the calcium bismuth sulfide CaBiS3 in C2/m was studied in r2SCAN, where its volume of the unit cell equals 547.3 Å³ and its number of atoms in the cell equals 20.

the potassium dysprosium copper sulfide K2Dy4Cu4S9 in C2/m was studied in r2SCAN, where its cell volume V equals 802.6 Å³ and its number of formula units Z equals 2.

Within r2SCAN, BaSrCa4P2Bi2 in I4mm is found to have a unit cell volume of 741.0 Å³ and a number of formula units Z of 2.

body-centered cubic niobium metal was studied in r2SCAN, where its unit cell volume equals 36.02 Å³ and its number of atoms in the cell equals 2.

Within EAM (force field), intermetallic CoNi3 in P-6m2 is found to have a unit cell volume (Z = 1) of 44.06 Å³.

Within r2SCAN+rVV10, Cd5SeS4 in P21 is found to have a conventional cell volume of 513.4 Å³, a number of atoms in the cell of 20 and a volume per atom of 25.67 Å³.

the sodium vanadium arsenide Na8VAs4 in Fd-3m was studied in r2SCAN, where its volume of the conventional unit cell (Z = 8) equals 2546 Å³ and its volume per atom equals 24.48 Å³.

Ba2NdNbO6 in C2/m was studied in PBE, where its unit cell volume equals 322.6 Å³, its number of atoms in the cell equals 20 and its volume per atom equals 16.13 Å³.

Within PBEsol, CaCoIn2 in Cmcm is found to have a unit cell volume of 330.3 Å³ and a number of atoms in the cell of 16.

Within PBEsol, CdZnHg2SeTe3 in Cm is found to have a volume of the conventional unit cell of 498.5 Å³, a number of formula units Z of 2 and a volume per atom of 31.16 Å³.

Within r2SCAN, the copper gallium osmium telluride Cu4Ga3OsTe8 in P-4 is found to have a cell volume V (16 atoms) of 430.1 Å³.

Within r2SCAN+rVV10, C28H24O4S4 in P-1 is found to have a unit cell volume (60 atoms) of 617.4 Å³.

Li2C2O4 (lithium oxalate) in P21/c was studied in r2SCAN, where its unit cell volume equals 148.8 Å³ and its number of atoms in the cell equals 16.

ZnHf(CN2)3 in P-6c2 was studied in r2SCAN, where its conventional cell volume (Z = 2) equals 287.1 Å³.

Within PET-OMat-S (machine-learned potential), InGa3PBi3 in Amm2 is found to have a cell volume of 506.8 Å³ and a number of atoms in the cell of 16.

Within r2SCAN, the terbium palladium antimonide TbPdSb2 in P4/nmm is found to have a unit cell volume (8 atoms) of 188.0 Å³.

Within PBE+D3(BJ), the tin rhenium sulfide SnReS4 in P-6m2 is found to have a unit cell volume (6 atoms) of 117.8 Å³ and a volume per atom of 19.64 Å³.

GeSi15 in P-1 was studied in r2SCAN, where its volume of the conventional unit cell equals 649.9 Å³ and its number of formula units Z equals 2.

the calcium rhodium silicide Ca2Rh3Si in P63/mmc was studied in r2SCAN, where its volume of the conventional unit cell equals 205.1 Å³ and its number of formula units Z equals 2.

Within LAK, PtSi (platinum silicide) in P63/mmc is found to have a cell volume (Z = 2) of 64.35 Å³.

HfZrSi2O8 in Pm was studied in MACE-MPA-0 (machine-learned potential), where its conventional cell volume equals 124.5 Å³ and its number of formula units Z equals 1.

Within MACE-MPA-0 (machine-learned potential), SiGe in P-6m2 is found to have a unit cell volume of 87.34 Å³ and a number of formula units Z of 2.

Within r2SCAN+rVV10, RbCuPuTeSe2 in P21/m is found to have a unit cell volume (Z = 2) of 362.4 Å³ and a volume per atom of 30.20 Å³.

Within PET-MAD-S 1.6 (machine-learned potential), the lanthanum niobium selenide LaNbSe4 in I41/a is found to have a volume of the unit cell (24 atoms) of 684.8 Å³ and a volume per atom of 28.53 Å³.

Within r2SCAN, zincblende indium(III) phosphide is found to have a conventional cell volume (Z = 4) of 205.9 Å³.

Ni (nickel) in Fm-3m was studied in PBE, where its unit-cell volume (4 atoms) equals 43.51 Å³ and its volume per atom equals 10.88 Å³.

Within r2SCAN, Ru2CuAl in P4/mmm is found to have a volume of the unit cell of 51.61 Å³, a number of formula units Z of 1 and a volume per atom of 12.90 Å³.

Li4AgNI2 in Immm was studied in r2SCAN, where its unit cell volume (Z = 2) equals 340.4 Å³.

the zirconium molybdenum vanadium silicide Zr3MoV2Si3 in Amm2 was studied in PBEsol, where its unit-cell volume equals 291.8 Å³, its number of formula units Z equals 2 and its volume per atom equals 16.21 Å³.

intermetallic WAl3 in Pmm2 was studied in r2SCAN, where its unit cell volume (Z = 1) equals 60.69 Å³.

Within HSE06, the silver bismuth fluoride AgBiF4 in P-6 is found to have a cell volume (18 atoms) of 254.2 Å³.

PbSiGe2 in Pmm2 was studied in MACE-MPA-0 (machine-learned potential), where its cell volume V (Z = 2) equals 211.7 Å³ and its volume per atom equals 26.46 Å³.